Sc(TeO₃)(OH) (No. 11) by vdW-DF-cx -> unit cell volume (14 atoms) 183.5 Å³, volume per atom 13.11 Å³
NbRu₂Co₃ (No. 156) by MACE-MPA-0 (machine-learned potential) -> unit cell volume (Z = 1) 79.65 Å³
BaScPd₂Ga₂ (No. 164) by optB88-vdW -> unit cell volume 132.8 Å³, number of formula units Z 1
HfZrTa₂Si₄ (No. 25) by DFT-r2SCAN -> unit cell volume 135.2 Å³, number of formula units Z 1, volume per atom 16.90 Å³
TiPd4 (I4/m) by PET-MAD-S 1.6 (machine-learned potential) -> unit cell volume 149.9 Å³, number of atoms in the cell 10
Cu4Al (R-3m) by DFT-PBEsol -> unit cell volume (hexagonal axes, 15 atoms) 181.5 Å³
Na5RuO4 (C2/m) by DFT-r2SCAN -> unit cell volume (Z = 2) 285.8 Å³
Cs₂SnBr₂I₂ (No. 139) by DFT (LDA) -> unit cell volume (Z = 2) 588.2 Å³, volume per atom 42.01 Å³